optB88-vdW run on CaOF (C2/m) finished: volume of the conventional unit cell = 159.9 Å³, number of formula units Z = 4
PET-OMAD-S+D3(BJ) (machine-learned potential) run on Cd2RbAsSe (I-4m2) finished: volume of the conventional unit cell (10 atoms) = 317.0 Å³
r2SCAN+U run on TcFe2O5 (C2/c) finished: volume of the conventional unit cell (Z = 4) = 343.4 Å³
PBEsol run on Fe5Sn (P-3m1) finished: volume of the conventional unit cell = 74.50 Å³, number of atoms in the cell = 6, volume per atom = 12.42 Å³
r²SCAN run on CuAu-I Ga0.5Al0.5As finished: volume of the conventional unit cell (4 atoms) = 91.16 Å³, volume per atom = 22.79 Å³
AM05 run on HfSc2P2 (Immm) finished: volume of the conventional unit cell (10 atoms) = 198.8 Å³, volume per atom = 19.88 Å³
r²SCAN run on sodium niobium oxide (phase Q) finished: volume of the conventional unit cell = 237.8 Å³, number of formula units Z = 4
MACE-MPA-0 (machine-learned potential) run on Pt3Se4Te2 (C2/m) finished: volume of the conventional unit cell = 433.3 Å³, number of formula units Z = 2